Q: What does r2SCAN with HSE06 band edges give for substitutional magnesium on the bismuth site in KBi4F13 (space group No. 82) (remark: further charges may be stable)?
A: The zero-phonon transition energy for electron capture by the q = 0 defect is 5.03 eV, the lattice reorganization energy λ (e⁻ capture, initial q = 0) is 2.82 eV, the avg. phonon energy (e⁻ capture at q = 0) is 43 meV, the lower limit of the Huang-Rhys parameter for electron capture at q = 0 is 65.5, the classical barrier for electron capture by multiphonon emission at a center of charge 0 is 0.44 eV and the emission peak energy for radiative electron capture in charge state 0 is 2.22 eV.

Task: estimate the r2SCAN meta-GGA result for ThNCl (space group No. 129) (at 300 K).
Answer: lattice thermal conductivity κ_L 8.0 W/mK, lattice thermal conductivity κ_pure of isotopically pure material 8.0 W/mK, polycrystalline lattice thermal conductivity (100 nm grain size) 6.1 W/mK, thermal diffusivity of the lattice 4.4 mm²/s, volumetric specific heat at constant volume 1.82 MJ/(m³ K) and anharmonic phonon linewidth as a percentage of phonon frequency (weighted by heat capacity) 1.6